Calculated properties

| formula | space group | system | functional | remark | result |
|---|---|---|---|---|---|
| W3Ag2Ni | No. 123 | - | LDA | - | electronic DOS in a window of about ±0.2 eV centered on the Fermi energy 0.763 states/eV per atom |
| Hf2FeSi | No. 59 | - | r2SCAN+rVV10 | doubtful: it includes the strain energy of another functional's geometry | formation energy per atom -0.5 eV atom⁻¹ |
| CaGa2Sb2O7 | No. 155 | - | r2SCAN | - | hull distance 56 meV/atom; crystal binding energy relative to isolated atoms 4.72 eV atom⁻¹; D_calc 4.67 g/cm^3; spin-orbit-corrected formation energy per atom -1.988 eV atom⁻¹ |
| Pt3H2 | R-3c | - | r2SCAN | - | D_calc 18.10 g/cm^3; crystal binding energy relative to isolated atoms 4.20 eV atom⁻¹; DOS(EF) 0.46 per eV per atom |
| BaSrRh2In4 | Amm2 | - | r2SCAN | - | spectral position of the reflectivity minimum 450 nm; dip reflectance 44 % |
| Sr6MnN5 | No. 193 | - | r2SCAN | without LO-TO splitting | maximum zone-center phonon frequency (no LO-TO splitting) 703 cm-1 |
| Rb2MnP4O12 | No. 14 | - | r2SCAN+U shifted to the HSE06 gap | - | n (λ = 589 nm, E nearly ⊥ ab) 1.56; refractive index for 589 nm light polarised at an angle of 9° to the a-axis 1.57; index of refraction for b-polarized light (589 nm) 1.58 |
| ZrPo | P63/mmc | - | r2SCAN | - | unscreened intraband plasma energy 2.65 eV; minimum Drude plasma frequency over polarization directions 2.60 eV; lowest-energy plasmon 17.44 eV; solar absorptance at zero transmittance 46 %; visible light transmittance of a 10 nm film 26 %; width of the hyperbolic frequency range 0.00 eV |
| AgHI | No. 12 | - | r2SCAN shifted to the HSE06 gap + SOC | - | index of refraction for b-polarized light (589 nm) 2.10; principal refractive index at 589 nm (axis close to the bc-plane normal) 2.11; 589 nm refractive index for polarization 4° off the c-axis 2.18 |
| Zr2Be17 | R-3m | holes | r2SCAN + SOC | The undoped crystal's own electrons and holes change the coefficient by 10 μV/K or more up to 10²¹ per cm³ at 300 K, up to 10²¹ at 600 K and up to 10²¹ at 900 K, and the second set's often at heavier doping and lower temperature too. Those values hang on the overlap, and on giving electrons and holes the same relaxation time | thermopower at 600 K for a doping level of 1e+18 cm⁻³ 4 μV/K; thermopower at 600 K for a doping level of 1e+19 cm⁻³ 4 μV/K; thermopower at 600 K for a doping level of 1e+20 cm⁻³ 4 μV/K; thermopower at 600 K for a doping level of 1e+21 cm⁻³ 6 μV/K |
| Ta4Ru5Rh | C2/m | - | r2SCAN | - | C46 -26.1 GPa |
| PtSiS | No. 29 | - | r2SCAN | signs depend on the cell's orientation | ionic contribution to the clamped EO tensor element r23 0.44 pm/V; ionic contribution to the clamped EO tensor element r33 -0.60 pm/V; ionic contribution to the clamped EO tensor element r13 0.19 pm/V; ionic contribution to the clamped EO tensor element r42 -0.05 pm/V; ionic contribution to the clamped EO tensor element r51 0.04 pm/V |
| A-lanthanum oxide | - | pair made of an O interstitial and a Si atom occupying a La lattice site | PBE0 | the host may rearrange around O_i(+2) | binding energy (positive means attraction) for (Si_La–O_i)^••• from Si_La^• + O_i^•• -0.25 eV |
| arsenic oxytrifluoride | No. 1 | - | HSE06 | - | calculated energy band gap 5.9 eV |
| C20H20AgF6N4P | No. 82 | - | r2SCAN+rVV10 | - | average volume per atom 10 Å³ per atom |
| Tl2USnSe4 | No. 10 | - | r2SCAN+rVV10 | - | formation energy per atom -0.9 eV atom⁻¹ |
| amorphous Ti50Cu29B21 | - | - | r2SCAN | a learned potential made the glass | Kubo–Greenwood ρdc at 300 K 197 μΩ-cm |
| RbKNa2Te2 | No. 99 | - | r2SCAN+rVV10 shifted to the HSE06 gap | - | refractive index at 589 nm (E ⊥ c) 2.16; refractive index for 589 nm light polarised parallel to the c-axis 2.19 |
| La2Rh2Zn3 | No. 12 | - | r2SCAN | - | n(Zn 3d) per atom summed over filled states 9.9; EF-referenced center of mass of the occupied Zn 3d partial DOS -7.25 eV |
| AgAsO3 | No. 148 | - | evGW0@r2SCAN | - | calculated energy band gap 2.5 eV |
| ZnSiTeO6 | No. 163 | at 600 K | r2SCAN | - | κL along a 4.5 W m-1 K-1; κph ∥ b 4.5 W m-1 K-1; κL,c 2.8 W m-1 K-1 |
| Na3GaH6 | Fm-3m | - | SG4 | - | average electron effective mass 0.33 m₀ |
| La3Rh6Ge5 | No. 59 | - | r2SCAN | - | average Bader volume of La 21.0 Å³; average Bader volume of Rh 19.4 Å³; average Bader volume of Ge 17.4 Å³ |
| MgZnIn4O8 | Amm2 | - | MACE-MPA-0+D3(BJ) (machine-learned potential) | - | lowest q = 0 optical phonon frequency ν_opt (minus sign if imaginary) -62.60 cm-1 |